Computed values

At the r2SCAN+U level, LiMoF4 [P2/c] shows a heat of formation of -2.90 eV atom⁻¹.
According to r2SCAN+rVV10, LiHgTa2O6 [R-3] has a magnetization M of 0.00 μB/atom.
According to r²SCAN, trigonal CsAlMo<sub>2</sub>O<sub>8</sub> [No. 164] has a volumetric mass density of 3.66 g/cm³, an E<sub>hull</sub> (compound itself excluded from the hull) of -21 meV/atom and a cohesive energy of 5.64 eV atom⁻¹.
According to HSE, cubic CsLi<sub>2</sub>YF<sub>6</sub> [No. 225] has a calculated minimum vertical gap between the valence and conduction bands of 5.31 eV, a volumetric mass density of 4.89 g/cm³ and an E<sub>hull</sub> (compound itself excluded from the hull) of 459 meV/atom.